Computed values

Task: estimate the r²SCAN+rVV10 result for Ga2NiSe4 [P-3m1, no. 164].
Answer: bulk modulus B 40 GPa

Q: What does r²SCAN give for DyCuS2 [Pnma]?
A: The NLO coefficient d_powder is 0.00 pm/V and the max. d_SHG (all polarizations parallel) is 0.00 pm/V.

Q: What does r²SCAN give for Zn3Cu2Sr2 [C2/m, no. 12]?
A: The stiffness coefficient c46 is 6.8 GPa.

Task: estimate the r²SCAN+rVV10 result for PaPdTlS3 [Cmcm, no. 63].
Answer: VB1–VB2 splitting 0.06 eV

Task: estimate the PBEsol result for Al4Co2LaCa [P21/m, no. 11].
Answer: crystal density 4.65 g/cm3, energy relative to competing phases 71 meV/atom and N(E_F) 0.45 per eV per atom

Task: estimate the r²SCAN+U+rVV10 result for ordered VI1.5Br1.5 [Pm, no. 6].
Answer: energy above the ground-state hull 50 meV/atom, crystal density 4.62 g/cm3 and formation energy per atom including spin-orbit coupling -0.768 eV per atom

Q: What does r²SCAN give for PtPd4Fe4 [I4/mmm, no. 139]?
A: The Fe–Fe nearest-neighbor distance is 2.57 Å, the shortest Fe–Pd distance is 2.60 Å and the shortest Fe–Pt distance is 2.67 Å.

Task: estimate the r²SCAN result for GaMgSb [Pnma, no. 62].
Answer: imaginary dielectric function ε_2 (interband only) at 0.5 eV 8.5, imaginary dielectric function ε_2 (interband only) at 0.75 eV 5.4, imaginary dielectric function ε_2 (interband only) at 1 eV 7.7, imaginary dielectric function ε_2 (interband only) at 1.25 eV 14, imaginary dielectric function ε_2 (interband only) at 1.5 eV 30 and imaginary dielectric function ε_2 (interband only) at 2 eV 51